Simulation summary

BaLaAg2 (P2_1/m) / r²SCAN / interband ε2 (3 eV): 6.7 / interband ε2 (5 eV): 4.5
Y3PdAg2 (P4/mmm) / r²SCAN / interband ε2 (3 eV): 4.9 / interband ε2 (5 eV): 7.4